Calculated properties

La3CuSiSe7 (P63), Mg on Cu's site, in the growth that favours it most by r2SCAN+rVV10 with HSE06 band edges (remark: further charges may be stable) -> energy of formation for net charge +1 with the electron chemical potential at the VBM -0.78 eV, energy of formation for net charge 0 with the electron chemical potential at the VBM 1.46 eV
Co₂TaGa (Fm-3m, No. 225), (110) surface, Co₂TaGa-terminated, with Co₂TaGa beneath by DFT (r2SCAN) -> magnetic moment within the atomic spheres of the uppermost Co atoms 0.91 Bohr magnetons
Sr₂ZnH₆ (I4/mmm, No. 139) by HSE06+BSE -> refractive index at 589 nm including excitonic effects 2.762
orthorhombic molybdenum digermanide (001) covered by hexagonal thallium(10-11) by r2SCAN+rVV10 -> work of separation 1.91 J m⁻², shortest distance across the interface 2.88 Å, work function difference (film minus the substrate) -0.64 eV
La2Te4O11 (C2/c), at 300 K by DFT (r2SCAN) -> frequency at 50% cumulative lattice thermal conductivity 37 cm⁻¹, frequency at 90% cumulative lattice thermal conductivity 172 cm⁻¹
V₁.₅Cr₁.₅S₄ (C2/m, No. 12), random solid solution by DFT (r2SCAN) -> E_f -1.15 eV per atom
ZrCu₈In₃ (P3m1, No. 156) by DFT (r2SCAN) -> E_f -0.10 eV per atom
amorphous Zr₀.₇Al₀.₃O₁.₃₅N₀.₃₄ gate dielectric on gallium nitride by r2SCAN with hybrid band edges (remark: a learned potential made the glass; this method failed a lab check: barrier for electrons) -> barrier height for electrons going from the semiconductor to the insulator 1.113 eV
rock-salt zirconium carbide by r2SCAN + SOC (remark: The undoped crystal's own electrons and holes change the coefficient by 10 μV/K or more up to 10²¹ per cm³ at 300 K, up to 10²¹ at 600 K and up to 10²¹ at 900 K, and the second set's often at heavier doping and lower temperature too. Those values, of which some even have their sign reversed, hang on the overlap, and on giving electrons and holes the same relaxation time. r2SCAN can close a real gap. HSE06 gives these bands no gap) -> S_undoped(300 K) with DOS scattering 4 uV/K, S_undoped(600 K) with DOS scattering -4 uV/K, S_undoped(900 K) with DOS scattering -9 uV/K
amorphous In₀.₇Ga₀.₃O₁.₅ gate dielectric on gallium nitride by DFT (r2SCAN) (remark: a learned potential made the glass) -> density of the insulating layer 6.183 g/cm^3, ion-clamped dielectric constant of the insulator 4.175
iron(110)/sinoite-structured disilicon dinitride oxide (110) interface by r2SCAN+rVV10 (remark: this method failed its lab check) -> work of separation 2.31 J m⁻², metal–substrate work of adhesion W_a (not exceeding 2σ_metal) 2.31 J m⁻², equilibrium contact angle 101 degrees
Li₃Pt₂P (I4₁/amd, No. 141) by hybrid DFT (HSE06) -> calculated E_g (with SOC) 0.00 eV
CaCu₂P₂ (I4/mmm, No. 139), As_P, substituted fraction x = 1/18 by BEEF-vdW (remark: doubtful: it includes the strain energy of another functional's geometry) -> energy of substitution 0.24 eV
C₁₆H₁₃IOSe (P-1, No. 2) by r2SCAN+rVV10 -> principal EFG component V_zz at the I site 111 ×10²¹ V/m², I quadrupolar asymmetry parameter η_Q 0.17, magnitude of the I quadrupole coupling constant 1844 MHz, highest NQR transition frequency for I 550 MHz
cubic strontium oxide (100) covered by cubic lanthanum aluminate (110) by r2SCAN+rVV10 -> work of separation 0.83 J m⁻², shortest distance across the interface 2.37 Å, interfacial dipole shift 2.02 eV
In₂VO₅ (Pna2₁, No. 33) by r2SCAN+U -> magnetization M 0.12 μ_B/atom
Ba₂BePuS₅ (Cmc2₁, No. 36) by r2SCAN+rVV10 -> calculated E_g 0.70 eV
TlPm₂I₂ (R-3m, No. 166) by rev-vdW-DF2 (remark: 4f moments left out) -> magnetization M 0.00 μ_B/atom
LaRuZnGa₂ (P4/mmm, No. 123) by DFT (r2SCAN) -> magnitude of the Ru quadrupole coupling constant 6.83 MHz, highest NQR transition frequency for Ru 2.05 MHz, principal EFG component V_zz at the Zn site -12.0 ×10²¹ V/m², Zn quadrupolar asymmetry parameter η_Q 0.00, magnitude of the Zn quadrupole coupling constant 35.3 MHz, highest NQR transition frequency for Zn 10.6 MHz
Ag₂PbCuF₈ (P-1, No. 2) by DFT (r2SCAN) -> convex hull distance ΔE_hull 48 meV atom⁻¹, cohesion energy 3.35 eV per atom, calculated density 6.02 g/cm^3, DFT+SOC formation energy -1.698 eV per atom
Cu₂CdSiTeS₃ (Cm, No. 8) by r2SCAN + SOC (remark: The undoped crystal's own electrons and holes change the coefficient by 10 μV/K or more up to 10¹⁸ per cm³ at 900 K, and the second set's often at heavier doping and lower temperature too. Those values hang on the gap, and on giving electrons and holes the same relaxation time. r2SCAN usually makes a gap too narrow. HSE06 gives these bands a gap of 1.70 eV) -> intrinsic conductivity normalised by the scattering time τ along the axis of highest σ at 600 K 0.00046 ×10¹⁸ per Ω m s, intrinsic conductivity normalised by the scattering time τ along the axis of highest σ at 900 K 0.024 ×10¹⁸ per Ω m s, second-largest eigenvalue of the σ/τ tensor at zero doping and 600 K 0.00032 ×10¹⁸ per Ω m s, second-largest eigenvalue of the σ/τ tensor at zero doping and 900 K 0.015 ×10¹⁸ per Ω m s, undoped electrical conductivity over relaxation time along the third principal axis at 600 K 0.00028 ×10¹⁸ per Ω m s, undoped electrical conductivity over relaxation time along the third principal axis at 900 K 0.013 ×10¹⁸ per Ω m s
C₁₀H₁₁NO₈Zn (P2₁, No. 4) by r2SCAN+rVV10 -> H–O nearest-neighbor distance 0.97 Å, N–H nearest-neighbor distance 1.02 Å, H–C nearest-neighbor distance 1.08 Å, C–O nearest-neighbor distance 1.23 Å, NN C–C separation 1.39 Å, Zn–O nearest-neighbor distance 1.99 Å
4H-silicon carbide, F_C–Si_C center by hybrid DFT (HSE06) (remark: shallow levels aren't counted) -> most positive stable net charge 3 e, most negative stable charge state -1 e
ZrAuAgZn (Imm2, No. 44) by optPBE-vdW -> calculated E_g 0.00 eV